Simulation summary

## NbRh3 (space group Pm-3m), on the r2SCAN structure
RPA results
crystal cohesive energy: 6.53 eV atom⁻¹

## Cs2Se3 (space group Cmc21)
r2SCAN+SOC results
remark: The undoped crystal's own electrons and holes change the coefficient by 10 μV/K or more up to 10¹⁹ per cm³ at 900 K, and the second set's often at heavier doping and lower temperature too. Those values, of which some even have their sign reversed, hang on the gap, and on giving electrons and holes the same relaxation time. r2SCAN usually makes a gap too narrow. HSE06 gives these bands a gap of 1.63 eV
a-axis electrical conductivity per relaxation time σ/τ of the undoped material at 600 K: 0.0010 ×10¹⁸ per Ω m s
a-axis electrical conductivity per relaxation time σ/τ of the undoped material at 900 K: 0.050 ×10¹⁸ per Ω m s
conductivity-to-relaxation-time ratio (undoped, c direction, 600 K): 0.00063 ×10¹⁸ per Ω m s
conductivity-to-relaxation-time ratio (undoped, c direction, 900 K): 0.030 ×10¹⁸ per Ω m s

## MgCd2Te3 (space group Cc)
ensemble Monte Carlo (on r2SCAN's valleys corrected by HSE06) results
relative decrease in electron velocity between the peak-velocity field and twice that field: 33 %
peak drift velocity vp of electrons: 1.44 10⁷ cm/s
E-field to attain 90% of max. electron velocity: 18 kV/cm
μe along the field (Monte Carlo): 760 cm²/(V s)
average carrier energy for electrons under a 100 kV/cm applied field: 0.918 eV
average electron transit velocity for the first 50 nm traveled in a 100 kV/cm field: 3.27 10⁷ cm/s

## InGaAs (In content 31.25%)/Al0.625Ga0.375As0.5Sb0.5 heterojunction, pseudomorphic on In0.5625Al0.4375As(001)
HSE06+SOC results
conduction band offset Ec(Al0.625Ga0.375As0.5Sb0.5) − Ec(In0.3125Ga0.6875As): 1.01 eV
valence band offset Ev(In0.3125Ga0.6875As) − Ev(Al0.625Ga0.375As0.5Sb0.5): -0.00539 eV
calculated band gap of In0.3125Ga0.6875As: 0.551 eV
calculated band gap of Al0.625Ga0.375As0.5Sb0.5: 1.55 eV

## U6Fe16Si7 (space group Fm-3m)
DFT (r2SCAN) results
site-resolved magnetic moment (U): -2.09 μB

## Rb3Ce2SnS6 (space group C2/m)
r2SCAN+rVV10 results
magnitude of the Ce spin magnetic moment with spin-orbit coupling: 0.55 μB

## Fe3Co4 (001) surface (space group I4/mmm), t_film = 9.8 Å
DFT (PBEsol) results
mean nearest-neighbor separation: 2.367 Å
z_max − z_min of the slab's atomic positions: 8.178 Å
minimum nearest-neighbour distance: 2.334 Å

## Pd3InCu2 (space group P-3m1)
DFT (PBEsol) results
elastic constant C33: 270.8 GPa
elastic constant C44: 62.23 GPa
Drude ħω_p (rms average over x, y and z): 5.816 eV
Drude plasma frequency for light polarized in the basal plane: 5.764 eV
c-axis Drude plasma frequency: 5.918 eV
ρ0λ averaged over transport directions: 10.07 10⁻¹⁶ Ω m²

## BaW2TeO9 (space group P21), Te on Ba's site
r2SCAN with HSE06 band edges results
remark: further charges may be stable
ε(2+/4+) − Ev: 0.75 eV
Ec − ε(2+/4+): 3.86 eV

## ErS2 (space group P21/c)
DFT (r2SCAN) results
11 component of the elastic stiffness tensor in Voigt notation: 190 GPa
12 component of the elastic stiffness tensor in Voigt notation: 60.9 GPa
13 component of the elastic stiffness tensor in Voigt notation: 46.9 GPa
22 component of the elastic stiffness tensor in Voigt notation: 147 GPa
23 component of the elastic stiffness tensor in Voigt notation: 58.3 GPa
33 component of the elastic stiffness tensor in Voigt notation: 147 GPa

## ordered Ba1.5Ca0.5Zn (space group P4/mmm)
DFT (r2SCAN) results
average QTAIM charge of Ba: 0.93 e
average QTAIM charge of Ca: -0.35 e
average QTAIM charge of Zn: -1.22 e

## HgBeS2 (space group Pna21)
r2SCAN with HSE06 band edges results
p-type limit of EF − EV: 0.11 eV
n-type Fermi-level limit below the conduction band edge: 0.50 eV

## Cs2TaClBr5 (space group I4mm), Te substituting for Cl, 1 in 4
hybrid DFT (HSE06) results
electronic DOS in a window of about ±0.4 eV centered on the Fermi energy: 0.396 states/eV per atom

## Ta3Tl (space group P4/mmm)
hybrid DFT (HSE06) results
electronic DOS in a window of about ±0.2 eV centered on the Fermi energy: 0.391 states/eV per atom
average Fermi velocity: 4.302 10⁵ m/s

## InWO2 (space group C2/m)
r2SCAN+U results
average volume per atom: 14.8 Å³/atom

## RuTeSe (space group P213)
DFT (r2SCAN) results
minimum Ru–Se interatomic distance: 2.55 Å
minimum Ru–Te interatomic distance: 2.61 Å

## Sc5O7 (space group C2/m)
DFT (r2SCAN) results
minimum principal-axis plasma energy ħω_p,min: 1.33 eV
ωp,mid/ωp,max (principal values): 0.49
α_sol (flat surface): 75 %
light transmittance τv of a layer of thickness 10 nm under daylight illumination: 93 %
localized surface plasmon resonance quality factor −ε1/ε2 at 633 nm: 0.00
R at 633 nm: 8 %

## LuMnSi (space group Pnma)
DFT (r2SCAN) results
Lu 5d orbital occupancy per atom: 2.4
occupied Lu 5d band center relative to the Fermi level: -2.59 eV
Lu 4f orbital occupancy per atom: 14
occupied Lu 4f band center relative to the Fermi level: -4.59 eV
Mn 3d orbital occupancy per atom: 5.6
occupied Mn 3d band center relative to the Fermi level: -2.89 eV

## sinoite (Si2N2O), vacancy-F pair (Vac_O–F_O)
hybrid DFT (HSE06) results
ε(1+/3+) − Ev: 0.87 eV
Ec − ε(1+/3+): 5.74 eV
ε(1-/1+) − Ev: 3.84 eV
Ec − ε(1-/1+): 2.77 eV
ε(2-/1-) − Ev: 6.00 eV
Ec − ε(2-/1-): 0.60 eV

## Y5O4(SeO3)2Br3 (space group C2/m)
r2SCAN shifted to the HSE06 gap results
refractive index at 589 nm at 29° to the c axis: 1.94
index of refraction for b-polarized light (589 nm): 2.01
589 nm refractive index along an indicatrix axis inclined at 27° to a: 2.04

## ordered Hf0.75Ti0.25Zn2 (space group P3m1)
DFT (r2SCAN) results
magnitude of the Ti spin magnetic moment with spin-orbit coupling: 1.43 μB

## Ca4P2Te (space group I-42d)
r2SCAN+rVV10 results
11 component of the elastic stiffness tensor in Voigt notation: 98.7 GPa
12 component of the elastic stiffness tensor in Voigt notation: 27.0 GPa
13 component of the elastic stiffness tensor in Voigt notation: 19.1 GPa
33 component of the elastic stiffness tensor in Voigt notation: 107 GPa
44 component of the elastic stiffness tensor in Voigt notation: 25.1 GPa
66 component of the elastic stiffness tensor in Voigt notation: 22.7 GPa

## BaVO(H2PO4)(PO4)·H2O (space group P21/c)
r2SCAN+U results
depth of the opposite-spin VBM below the overall VBM: 1.52 eV
fully spin-polarised energy range at the bottom of the conduction band: 0.75 eV

## NH4NbO(C2O4)2·4H2O (space group P21/m)
r2SCAN+rVV10 shifted to the HSE06 gap results
long-wavelength refractive index: 1.66
electronic part of the relative permittivity (εel): 2.75
real part of the complex refractive index at 589 nm: 1.68
static electronic birefringence: 0.187
birefringence (λ = 589 nm): 0.200
Vd: 44

## C3ClN (space group P21/m), under 3 GPa
HSE06+D3 results
lattice parameter a: 4.700 Å
lattice constant b: 5.614 Å
cell length c: 5.843 Å
mass per unit volume: 1.866 g cm⁻³
mean nearest-neighbor separation: 1.264 Å
smallest first-neighbour distance of carbon: 1.159 Å

## alpha-Al2O3, Zr-Si pair (Zr_Al–Si_Al)
hybrid DFT (HSE06) results
remark: some electrons of Si_Al–Zr_Al(-4) may be the host's own
net spin moment at charge -4: 0 μB

## kieserite (MgSO4·H2O), O vacancy defect (Vac_O), 4e site (0, 0.88, 0.25)
hybrid DFT (HSE06) results
remark: further charges may be stable
ε(0/2+) − Ev: 2.42 eV
Ec − ε(0/2+): 5.25 eV

## Ti3AuZn2 (space group P4/mmm)
DFT (r2SCAN) results
R(450 nm): 51 %
R(550 nm): 51 %
R(633 nm): 52 %
R(650 nm): 52 %

## KCoAsO4 (space group R-3)
r2SCAN+U results
conduction-band density-of-states effective mass: 0.46 m_e
effective density of states in the conduction band at room temperature: 7.9e+18 cm⁻³
ΔE to next CB (same spin): 0.26 eV
effective mass (holes): 12 m_e
hole density-of-states effective mass: 11 m_e
effective DOS Nv (T = 300 K): 9.4e+20 cm⁻³

## Ca4Zn3Si (space group Pmm2)
DFT (r2SCAN) results
Fermi-level DOS projected onto Ca 3d orbitals (per eV per Ca atom): 0.49
Fermi-level DOS projected onto Zn 3d orbitals (per eV per Zn atom): 0.006
Fermi-level DOS projected onto Si 3p orbitals (per eV per Si atom): 0.37

## K2CdSeS (space group P21/m)
hybrid DFT (HSE06) results
calculated minimum vertical gap between the valence and conduction bands: 2.46 eV
calculated band gap with SOC: 2.46 eV

## Zr6NiSn2 (space group P-62m)
DFT (r2SCAN) results
mass per unit volume: 7.231 g cm⁻³
mean nearest-neighbor separation: 2.837 Å
lattice parameter a: 7.939 Å
cell length c: 3.549 Å
average distance from the Sn site to its 9 nearest neighbors: 3.029 Å